* CaCu2O2 (space group I4_1/amd): r²SCAN percent expansion of the a axis for 1% volume expansion 0.54, relative change in cell parameter c (%) for a relative volume change of 1% -0.08
* BaZn2Si2 (space group I4/mmm): r²SCAN percent expansion of the a axis for 1% volume expansion 0.35, relative change in cell parameter c (%) for a relative volume change of 1% 0.31
* zinc tantalate (ZnTa2O6) (space group Pbcn): r²SCAN percent expansion of the a axis for 1% volume expansion 0.35, Δb/b (%) per 1% ΔV/V 0.42, relative change in cell parameter c (%) for a relative volume change of 1% 0.23
* Ba3Ta2O8 (space group R-3m): r²SCAN percent expansion of the a axis for 1% volume expansion 0.46, relative change in cell parameter c (%) for a relative volume change of 1% 0.08
* MgIr3Si7 (space group R-3c): r²SCAN percent expansion of the a axis for 1% volume expansion 0.33, relative change in cell parameter c (%) for a relative volume change of 1% 0.33
* CuCN2 (space group Cmcm): r²SCAN+rVV10 percent expansion of the a axis for 1% volume expansion 0.10, Δb/b (%) per 1% ΔV/V 0.81, relative change in cell parameter c (%) for a relative volume change of 1% 0.09
* zirconium diselenide (ZrSe2) (space group R-3m): r²SCAN+rVV10 percent expansion of the a axis for 1% volume expansion 0.14, relative change in cell parameter c (%) for a relative volume change of 1% 0.72
* titanium diselenide (TiSe2) (space group R-3m): r²SCAN+rVV10 (remark: In frozen waves, with the same functional and other k-points, the mode nearest to the one at 123 cm⁻¹ lies at 134, so that frequency is doubtful) percent expansion of the a axis for 1% volume expansion 0.15, relative change in cell parameter c (%) for a relative volume change of 1% 0.70
* Ca3Ni7B2 (space group R-3m): r²SCAN percent expansion of the a axis for 1% volume expansion 0.34, relative change in cell parameter c (%) for a relative volume change of 1% 0.31
* Cu3InO6 (space group Cmmm): r²SCAN percent expansion of the a axis for 1% volume expansion 0.29, Δb/b (%) per 1% ΔV/V 0.24, relative change in cell parameter c (%) for a relative volume change of 1% 0.47
* TiWN2 (space group P4/mmm): r²SCAN percent expansion of the a axis for 1% volume expansion 0.33, relative change in cell parameter c (%) for a relative volume change of 1% 0.34
* V3PN (space group Cmcm): r²SCAN percent expansion of the a axis for 1% volume expansion 0.32, Δb/b (%) per 1% ΔV/V 0.47, relative change in cell parameter c (%) for a relative volume change of 1% 0.21
* DyCoSn2 (space group P-1): r²SCAN percent expansion of the a axis for 1% volume expansion 0.40, Δb/b (%) per 1% ΔV/V 0.50, relative change in cell parameter c (%) for a relative volume change of 1% 0.13
* Sr2AlO4 (space group I4/mmm): r²SCAN percent expansion of the a axis for 1% volume expansion 0.36, relative change in cell parameter c (%) for a relative volume change of 1% 0.28
* YGe2 (space group Cmmm): r²SCAN percent expansion of the a axis for 1% volume expansion 0.26, Δb/b (%) per 1% ΔV/V 0.47, relative change in cell parameter c (%) for a relative volume change of 1% 0.27
* BaHf2O5 (space group C2/m): r²SCAN percent expansion of the a axis for 1% volume expansion 0.33, Δb/b (%) per 1% ΔV/V 0.15, relative change in cell parameter c (%) for a relative volume change of 1% 0.48
* La4Al3O10 (space group I4/mmm): r²SCAN percent expansion of the a axis for 1% volume expansion 0.34, relative change in cell parameter c (%) for a relative volume change of 1% 0.33
* Sr3Ga2O6 (space group I4/mmm): r²SCAN percent expansion of the a axis for 1% volume expansion 0.31, relative change in cell parameter c (%) for a relative volume change of 1% 0.39
* Ag2SnF6 (space group P42/mnm): r²SCAN percent expansion of the a axis for 1% volume expansion 0.51, relative change in cell parameter c (%) for a relative volume change of 1% -0.01
* AgBS2 (space group R3c): r²SCAN percent expansion of the a axis for 1% volume expansion 0.01, relative change in cell parameter c (%) for a relative volume change of 1% 0.98
* RbNdTe4 (space group P4/nbm): r²SCAN+rVV10 percent expansion of the a axis for 1% volume expansion 0.21, relative change in cell parameter c (%) for a relative volume change of 1% 0.57
* CaAs (space group P-62m): r²SCAN+rVV10 percent expansion of the a axis for 1% volume expansion 0.33, relative change in cell parameter c (%) for a relative volume change of 1% 0.35
* Cu2Sb-type MnAlGe (space group P4/nmm): r²SCAN percent expansion of the a axis for 1% volume expansion 0.38, relative change in cell parameter c (%) for a relative volume change of 1% 0.25
* Y3MnAlS7 (space group P6_3): r²SCAN percent expansion of the a axis for 1% volume expansion 0.33, relative change in cell parameter c (%) for a relative volume change of 1% 0.33